First-principles data

compound; symmetry; system; theory; remark; γ [mJ/(mol K²)]
V5Se4; I4/m, No. 87; -; PBEsol+DMFT; -; 24.912
TiPd2Zn; I4/mmm; -; PBEsol+DMFT; -; 5.440
NiFe2Se4; C2/m, No. 12; ε_biax = -2.25% in the (001) plane; PBEsol+DMFT; -; 96.46
TiFePb; Cmcm; -; PBEsol+DMFT; -; 12.159
Mn5Ir4; I4/mmm, No. 139; under 12 GPa pressure; PBEsol+DMFT; not the ground state; 55.026
RuAg3; P-6m2, No. 187; at the lattice parameters of RuRh3; PBEsol+DMFT; -; 12.636
BaCu3O4; Cmmm, No. 65; +4.5% [001] uniaxial strain, lateral dimensions fixed; PBEsol+DMFT; -; 24.520
TaVPt2; Fmmm, No. 69; -; PBEsol+DMFT; -; 8.304
ScV2B6; P6/mmm, No. 191; -; PBEsol+DMFT; -; 8.199
Ni5GeS2; I4/mmm; sheet, 2 layers; PBEsol+DMFT; -; 16.864
MgFe2B2; I4/mmm, No. 139; -; PBEsol+DMFT; -; 29.105
Mo2Au; I4/mmm, No. 139; at the lattice parameters of Ta2Au; PBEsol+DMFT; -; 7.887
Ti3Zn2Ge; P4/mmm; -; PBEsol+DMFT; -; 19.836
Ti3Zn2In; P4/mmm, No. 123; -; PBEsol+DMFT; -; 21.240
Sc4ZrTi3Co8; Pm-3m, No. 221; -; PBEsol+DMFT; -; 61.20
VW3; Immm, No. 71; -; PBEsol+DMFT; -; 4.100
V3Al2C2N3; R3m; -; PBEsol+DMFT; -; 15.31
SrNi2Si2N; Fmmm; -; PBEsol+DMFT; -; 5.838
CoPt; P-3m1; -; PBEsol+DMFT; -; 43.40
FeCo3; R-3m; -; PBEsol+DMFT; -; 59.56
Ru2CuAl; P4/mmm; -; PBEsol+DMFT; -; 9.532
TaMo2B2; P4/mbm, No. 127; -; PBEsol+DMFT; -; 6.810
MoFe2Si; I4/mmm; -; PBEsol+DMFT; -; 57.68
Ta4TiCrFe2; P4/mmm, No. 123; -; PBEsol+DMFT; -; 17.712